| crystal | space group | system | method | remark | result |
|---|---|---|---|---|---|
| Ru2Ge3 | Pbcn | at 300 K | r2SCAN | - | frequency below which heat is carried in 100 nm grains (50%) 68 cm-1; frequency below which heat is carried in 100 nm grains (90%) 196 cm-1 |
| KYTe2 | R-3m | - | r²SCAN+rVV10 and r²SCAN | - | electron Frohlich coupling 1.48; electron polaron binding 34 meV; electron polaron mass 0.67 m_e; hole Frohlich coupling 1.40; hole polaron binding 32 meV; hole polaron mass 0.64 m_e |
| Cl₄ErH₂Pr | P-6m2, hexagonal | erbium-site zirconium (Zr_Er) | HSE06 | 4f levels left out | transition level above valence band (+1/0) 3.47 eV; transition level below conduction band (+1/0) 1.53 eV |
| Ag₅Sn₂ | P4/mmm, tetragonal | - | HSE06 | - | lowest optical phonon at the zone centre (negative if imaginary) 61.27 cm⁻¹ |
| AcSrZn₂ | Fm-3m, cubic | - | r2SCAN | - | states at the Fermi level 0.56 per eV per atom |
| C₁₂H₁₀Cl₂N₂O₆ | P-1, triclinic | - | r²SCAN+rVV10 | - | elastic constant (C44) 8.6 GPa; elastic constant (C55) 19.1 GPa; elastic constant (C66) 21.4 GPa; elastic constant (C14) -2.6 GPa; elastic constant (C15) 25.6 GPa; elastic constant (C16) -6.5 GPa |
| Ag₂CuGd₃O₆ | C2/m, monoclinic | - | PBEsol | - | electron effective mass 0.60 electron masses |
| Ca2Bi2O2S3 | C2/m | - | r²SCAN shifted to the HSE06 gap + spin-orbit coupling | - | refractive index at long wavelengths 2.85; electronic permittivity 8.10; refractive index at 589 nm 3.44; birefringence at long wavelengths 0.766; birefringence at 589 nm 1.448; onset of direct absorption at 1 per μm 1.83 eV |
| BiHO₆Se₂ | Cc, monoclinic | - | r²SCAN+D4 | - | density 5.36 g/cm³; energy above competing phases 6 meV/atom |
| tetragonal O₅PTa | - | - | r2SCAN | - | energy above hull 20 meV/atom; cohesive energy 6.44 eV/atom; density 5.83 g/cm³; formation energy with spin-orbit coupling -2.789 eV/atom |
| LaPS | Pnma, orthorhombic | vacant sulfur site (Va_S), site 4c at 0.01 0.25 0.31, in the growth that favours it most | r²SCAN with HSE06 band edges | - | formation energy with Fermi level at valence band top (charge +2) 0.35 eV; formation energy with Fermi level at valence band top (charge +1) 1.02 eV; formation energy with Fermi level at valence band top (charge 0) 1.74 eV |
| amorphous GeO2 | - | Mn on Ge's site, mean over sites | HSE06 | this method failed its lab check; a learned potential made the glass | transition level above valence band (+1/0) 1.79 eV; transition level below conduction band (+1/0) 3.44 eV; transition level above valence band (0/-1) 3.04 eV; transition level below conduction band (0/-1) 2.19 eV; transition level above valence band (-1/-2) 4.93 eV; transition level below conduction band (-1/-2) 0.29 eV |
| amorphous Ta-doped TiO₂ (9 cation % Ta) | - | - | r²SCAN+rVV10 | a learned potential made the glass; this method failed its lab check; its conductivities tend to be low | Allen-Feldman thermal conductivity (600 K) 1.36 W/(m K) |
| In3AlAs4 | P-43m | Cr on In's site | r²SCAN+rVV10 with HSE06 band edges | - | emission width at 300 K (electron capture at charge +1) 0.25 eV |
| AsGaSZn | Pmm2, orthorhombic | - | r2SCAN | - | bulk modulus 71 GPa |
| Mo₂O₃ | R-3c, rhombohedral | at 300 K | r²SCAN+U | - | lattice thermal conductivity (a) 24 W/(m K); lattice thermal conductivity (b) 24 W/(m K); lattice thermal conductivity (c) 39 W/(m K) |
| CdCl₈Li₃Na₃ | R-3m, rhombohedral | - | r2SCAN | - | field gradient Vzz (Na) -0.24 ×10²¹ V/m²; field gradient's asymmetry (Na) 0.66; quadrupole coupling size (Na) 0.613 MHz; highest NQR line (Na) 0.328 MHz; field gradient Vzz (Li) -0.013 ×10²¹ V/m²; field gradient's asymmetry (Li) 0.06 |
| AgPdPtTa | I-4m2, tetragonal | - | r²SCAN+SOC | - | density of states within about 0.2 eV of the Fermi level 0.817 states/eV per atom; mean Fermi velocity 2.642 10⁵ m/s |
| Ge(TeO3)2 | P21/c | at 300 K | r2SCAN | - | lattice thermal conductivity within one 100 nm grain (a) 6.6 W/(m K); lattice thermal conductivity within one 100 nm grain (b) 2.8 W/(m K); lattice thermal conductivity within one 100 nm grain (c) 4.3 W/(m K) |
| Au₃Mn₂Si | P2₁/m, monoclinic | - | r2SCAN | - | largest atomic moment 4.14 μB; magnetisation 0.97 T; size of the spin polarisation at Fermi level 1 %; lead of parallel spins over the best other order 42 meV per magnetic atom |
| As₃Ga₇Sb₄ | R3m, rhombohedral | - | r2SCAN | - | lowest optical phonon at the zone centre (negative if imaginary) 30.04 cm⁻¹; mean lattice thermal conductivity at 300 K 18.80 W/(m K); lattice thermal conductivity across the c axis at 300 K 20.90 W/(m K); lattice thermal conductivity along the c axis at 300 K 14.59 W/(m K); mean lattice thermal conductivity at 300 K with a single isotope of each element 19.16 W/(m K) |
| Ag₂O₆RuSr₂ | C2/m, monoclinic | - | r2SCAN | - | plasma frequency 0.84 eV; rms Fermi velocity 1.03 ×10⁵ m/s; resistivity times mean free path 82.3 ×10⁻¹⁶ Ω m²; lowest plasma frequency 0.74 eV; highest plasma frequency 0.94 eV; resistivity times mean free path along best axis 65.7 ×10⁻¹⁶ Ω m² |
| Mg2Ni3O8 | C2/m | - | r²SCAN+U | - | electron Frohlich coupling 0.922; electron polaron binding 61 meV; electron polaron mass 1.8 m_e; hole Frohlich coupling 1.78; hole polaron binding 120 meV; hole polaron mass 8.4 m_e |
| TaC₂H₆TeCl₅ | Cmc2₁, orthorhombic | - | r²SCAN+rVV10 | - | distance to the next valence band 0.00 eV |